Simulation summary

CoNi3 in Cmmm
functional: MACE-MPA-0 (machine-learned potential)
unit cell volume: 87.60 Å³
number of formula units Z: 2
volume per atom: 10.95 Å³

Ge2LaPt in P21/m
functional: r2SCAN meta-GGA
unit cell volume (Z = 2): 169.2 Å³

AsGeSe in C2/m
functional: HSE06+D3(BJ)
unit cell volume: 277.7 Å³
number of atoms in the cell: 12

Sr4Ni3P in Pmm2
functional: r2SCAN+rVV10
unit cell volume: 202.4 Å³
number of atoms in the cell: 8

CrN4Ta2W in Pm
functional: PET-OMat-S (machine-learned potential)
unit cell volume (Z = 1): 81.63 Å³

Cs2RbK3At6 in Cm
functional: r2SCAN meta-GGA
unit cell volume (24 atoms): 1292 Å³
volume per atom: 53.83 Å³

CSZr2 MAX phase
functional: MACE-MPA-0 (machine-learned potential)
unit cell volume: 124.0 Å³
number of atoms in the cell: 8
volume per atom: 15.51 Å³

Ca3GaO in Pm-3m
functional: r2SCAN meta-GGA
unit cell volume (5 atoms): 108.8 Å³

Cd4Se5Sn in I4/mmm
functional: PET-MAD-S 1.6 (machine-learned potential)
unit cell volume (20 atoms): 474.6 Å³

Ge-II
functional: r2SCAN meta-GGA
unit cell volume: 74.57 Å³
number of atoms in the cell: 4

CuInSe2 in C2/m
functional: PET-OMat-S (machine-learned potential)
unit cell volume: 685.1 Å³
number of formula units Z: 8

Cl5NaPbZn in C2/c
functional: r2SCAN+rVV10
unit cell volume (32 atoms): 820.5 Å³

F3Li3O3W in R3
functional: PET-MAD-S 1.6 (machine-learned potential)
unit cell volume (hexagonal axes): 306.8 Å³
number of formula units Z: 3
volume per atom: 10.23 Å³

Be5CdS5Se in P3m1
functional: optB86b-vdW
unit cell volume (Z = 1): 197.5 Å³

Ag8Al7Cd16HfO32 in I-42m
functional: r2SCAN meta-GGA
unit cell volume (Z = 2): 1865 Å³
volume per atom: 14.57 Å³

AgNaTe in Cmme
functional: PET-MAD-S 1.6+D3(BJ) (machine-learned potential)
unit cell volume: 361.5 Å³
number of formula units Z: 4

PbAg2SiSTe3 in Cm
functional: r2SCANh+SOC
unit cell volume: 476.1 Å³
number of formula units Z: 2

As4Ga3In in Pmm2
functional: DFT (PBEsol)
unit cell volume: 191.5 Å³
number of formula units Z: 1

Ba4Nb2O9 in P63/m
functional: r2SCAN meta-GGA
unit cell volume: 531.3 Å³
number of formula units Z: 2

AgNiPS4 in Pna21
functional: r2SCAN+rVV10
unit cell volume (28 atoms): 545.2 Å³

Cu2InAlSe4 in I-42m
functional: r2SCAN meta-GGA
unit cell volume (16 atoms): 368.0 Å³

C15 Fe2Y in Fd-3m
functional: vdW-DF2
unit cell volume (24 atoms): 408.5 Å³
volume per atom: 17.02 Å³

Al3IrPa2 in P63/mmc
functional: r2SCAN meta-GGA
unit cell volume (12 atoms): 224.5 Å³

BaMg2P2 in I4/mmm
functional: r2SCAN meta-GGA
unit cell volume: 240.4 Å³
number of atoms in the cell: 10

O7W2Y2 in C2/m
functional: r2SCAN+U
unit cell volume (44 atoms): 547.4 Å³
volume per atom: 12.44 Å³

Cu2HgSSeSnTe2 in P1
functional: HSE06 hybrid DFT
unit cell volume (Z = 1): 213.1 Å³

Al3CoTaTi in Amm2
functional: MACE-MPA-0 (machine-learned potential)
unit cell volume: 180.6 Å³
number of atoms in the cell: 12

Ge7Si in P-4m2
functional: GFN1-xTB (tight binding)
unit cell volume: 192.4 Å³
number of formula units Z: 1
volume per atom: 24.05 Å³

Al2AsP in P3m1
functional: DFT (PBEsol)
unit cell volume: 260.0 Å³
number of formula units Z: 3

CuPt7 in Fm-3m
functional: AM05
unit cell volume: 464.0 Å³
number of atoms in the cell: 32

B3Ni in I4/mmm
functional: r2SCAN meta-GGA
unit cell volume: 116.3 Å³
number of formula units Z: 4

IrO6Y2 in P21/c
functional: r2SCAN meta-GGA
unit cell volume: 234.5 Å³
number of atoms in the cell: 18